| Compound | Space group | Case | Method | Result |
|---|---|---|---|---|
| Sr₃MgCoO₆ | C2/c | - | r2SCAN+U | band-gap shift per unit pressure -15.8 meV/GPa; computed volume deformation potential of the band gap a_V 1.95 eV; d(log moment)/d(log volume) 1.20; bulk modulus (K) 124 GPa |
| Ta₂MoPd₉ | P4/mmm | +3.6% biaxial strain parallel to (001) | r2SCAN | magnetic moment 0.34 Bohr magnetons per atom |